First-principles data

With vdW-DF-cx, we obtain for PSe2 (space group #5) (remark: doubtful: it relaxed to a cell whose proportions differ from the given one's by over 8%) a volume of 24 Å³/atom.
With r²SCAN, we obtain for NiRhP (space group #189) a volume of 12 Å³/atom.